Computed values

Hf$_2$TiSSe$_5$ (P3m1, no. 156); r2SCAN+D3(BJ); unit cell volume: 212.1 Å³; number of atoms in the cell: 9
LiV3O8 (P21/m); r2SCAN+rVV10; unit cell volume: 263.5 Å³; number of atoms in the cell: 24
In$_5$Te$_6$ (R-3m, no. 166); r2SCAN+rVV10; unit cell volume (hexagonal axes, Z = 3): 1007 Å³
W$_8$Sb$_{16}$O$_{47}$S (P1, no. 1); HSEsol; unit cell volume: 1017 Å³; number of formula units Z: 1
Cu$_2$CdSiSSe$_3$ (Cm, no. 8); optB88-vdW+U; unit cell volume: 355.6 Å³; number of formula units Z: 2
HfTaAl$_3$C$_4$ (P-6m2, no. 187); SevenNet-l3i5 (machine-learned potential); unit cell volume (18 atoms): 207.6 Å³
CuAg3Sb4 (Cm); PET-OMat-S (machine-learned potential); unit cell volume: 360.8 Å³; number of atoms in the cell: 16
1T-PdSe2 (P-3m1); OFR2; unit cell volume (Z = 1): 58.98 Å³
Li$_3$TaTe$_4$ (P-43m, no. 215); hybrid DFT (HSE06); unit cell volume (Z = 1): 293.9 Å³
CrFeSi$_2$ (Fm-3m, no. 225); DFT (LDA) (remark: doubtful); unit cell volume: 169.7 Å³; number of atoms in the cell: 16
W3VC2Si2 (P3m1); DFT (r2SCAN); unit cell volume (8 atoms): 99.56 Å³
LuOCl (P4/nmm, no. 129); DFT (PBE); unit cell volume: 117.9 Å³; number of formula units Z: 2
cubic CaVO$_3$; DFT (LDA); unit cell volume: 51.75 Å³; number of formula units Z: 1
dhcp Pd; GFN1-xTB (tight binding); unit cell volume: 63.53 Å³; number of atoms in the cell: 4; volume per atom: 15.88 Å³
ZrRuRhGa (F-43m, no. 216); HISS; unit cell volume: 241.5 Å³; number of formula units Z: 4
Ta$_2$Mo$_2$Ge$_3$Si$_5$ (Amm2, no. 38); DFT (r2SCAN); unit cell volume: 349.8 Å³; number of formula units Z: 2
TiWMoAl (F-43m, no. 216); EAM (force field); unit cell volume (Z = 4): 271.4 Å³
Fe$_2$CoNi$_4$ (R3m, no. 160); DFT (r2SCAN); unit cell volume (hexagonal axes, Z = 3): 229.6 Å³; volume per atom: 10.94 Å³
L10 PtFe (P4/mmm); DFT (PBE); unit cell volume (2 atoms): 27.98 Å³; volume per atom: 13.99 Å³
ScIn$_2$GaN$_4$ (Cmmm, no. 65); PET-OMat-S (machine-learned potential); unit cell volume: 384.5 Å³; number of atoms in the cell: 32
Pb2Sn2Te3Se (Cm); rev-vdW-DF2; unit cell volume: 1020 Å³; number of formula units Z: 4
YGaO$_3$ (R-3c, no. 167); DFT (PBE); unit cell volume (hexagonal axes, 30 atoms): 340.9 Å³
Mn2AsP (R3m); DFT (r2SCAN); unit cell volume (hexagonal axes, 12 atoms): 252.5 Å³
In$_2$NP (P3m1, no. 156); AM05; unit cell volume (4 atoms): 82.57 Å³